First-principles data

2H-TaS2
functional: r2SCAN+rVV10
energy of exfoliation: 22.54 meV Å⁻²
non-dispersion part of the exfoliation energy: 4.3 meV Å⁻²

monoclinic RuTeSe [#14]
functional: r2SCAN
elastic tensor component C11: 244 GPa
elastic tensor component C12: 59.6 GPa
elastic tensor component C13: 62.7 GPa
elastic tensor component C22: 282 GPa
elastic tensor component C23: 57.1 GPa
elastic tensor component C33: 249 GPa

monoclinic Zr3O3N2 [#8], at a temperature of 600 K
functional: r2SCAN
ω at 50% κph accumulation: 69 cm⁻¹
ω at 90% κph accumulation: 217 cm⁻¹

tetragonal SrFeAlSe4 [#125], P = 2 GPa
functional: PBEsol
unit-cell parameter a: 7.528 Å
c: 5.973 Å
density: 4.772 g/cm³
mean nearest-neighbour (NN) spacing: 2.490 Å
shortest Al–X distance (X in the first shell): 2.400 Å
longest Al–X distance (X = first-shell neighbor): 2.400 Å

orthorhombic WNiRhPt3 [#63]
functional: r2SCAN
maximum ρλ over the transport axes: 27.1 ×10⁻¹⁶ Ω m²

thortveitite-type Mn2P2O7 [#12]
functional: r2SCAN0
formation energy per atom: -2.5 eV atom⁻¹

orthorhombic CaYPd2In4 [#38]
functional: r2SCAN
mean Bader effective charge QB of Ca: 1.38 e
mean Bader effective charge QB of Y: 1.67 e
mean Bader effective charge QB of Pd: -1.20 e
mean Bader effective charge QB of In: -0.16 e

rhombohedral CdRhO3 [#148]
functional: r2SCAN
calculated bandgap energy: 0.0 eV

hexagonal Y3Mg3PtCuAg [#174]
functional: r2SCAN
Vzz at the Y nucleus: 4.09 ×10²¹ V/m²
ηQ(Y): 0.21
Vzz at the Mg nucleus: -0.48 ×10²¹ V/m²
ηQ(Mg): 0.04
Mg quadrupolar coupling magnitude: 2.29 MHz
highest ν_NQR(Mg): 0.687 MHz

monoclinic Zn3Al2S6 [#8]
functional: MPB, on r2SCAN with the gap of HSE06
minimum waveguide pitch (two guides, λ = 1550 nm): 2005 nm

Fm-3m Au(111) on Fm-3m Li3Sb(111), fit 2
functional: r2SCAN+rVV10
remark: this method failed a lab check: work of separation
separation work: 1.48 J m⁻²

triclinic RuMo2Te4 [#1], 99Ru Mössbauer effect
functional: r2SCAN+rVV10
site-averaged isomer shift δIS (rel. to Ru metal): -0.43 mm/s